First-principles data

Within r2SCAN+rVV10 with HSE06 band edges, tetragonal PbTiO₃(100) on top of half-Heusler TmNiSb(100) (remark: 4f levels left out) is found to have a valence offset (film less substrate) of -2.50 eV and a conduction offset (film less substrate) of -0.0279 eV. Within r2SCAN+rVV10 with HSE06 band edges, rhombohedral CaCO₃(0001) on top of rhombohedral YOF(0001) is found to have a valence offset (film less substrate) of 0.44 eV and a conduction offset (film less substrate) of 0.92 eV.